{"formula": "CdZnSSe", "sg": "Cm, No. 8", "xc": "DFT-r2SCAN", "conventional cell volume (16 atoms) [Å³]": 382.8, "volume per atom [Å³]": 23.93}
{"formula": "Co7Ga3", "sg": "C2/m", "xc": "DFT-r2SCAN", "conventional cell volume [Å³]": 231.0, "number of atoms in the cell": 20, "volume per atom [Å³]": 11.55}
{"formula": "Mn3SiGe", "sg": "R-3m, No. 166", "xc": "PET-OMat-S (machine-learned potential)", "conventional cell volume (hexagonal axes, 30 atoms) [Å³]": 399.7}
{"formula": "magnesium cyanamide", "sg": "R-3m, No. 166", "xc": "DFT-r2SCAN", "conventional cell volume (hexagonal axes) [Å³]": 130.3, "number of formula units Z": 3, "volume per atom [Å³]": 10.86}
{"formula": "MoIrSiGe", "sg": "Pmm2, No. 25", "xc": "PET-OMat-S (machine-learned potential)", "conventional cell volume (Z = 3) [Å³]": 171.6}
{"formula": "LaY2Ga", "sg": "Pmm2, No. 25", "xc": "DFT-r2SCAN", "remark": "doubtful: it relaxed to a cell whose proportions differ from the given one's by over 8%", "conventional cell volume [Å³]": 114.9, "number of formula units Z": 1, "volume per atom [Å³]": 28.72}
{"formula": "Zn2SnSe4", "sg": "I-4, No. 82", "xc": "SevenNet-l3i5+D3(BJ) (machine-learned potential)", "conventional cell volume [Å³]": 350.6, "number of atoms in the cell": 14}
{"formula": "Rb2WBr6", "sg": "Fm-3m, No. 225", "xc": "PET-OMat-S (machine-learned potential)", "conventional cell volume (36 atoms) [Å³]": 1267}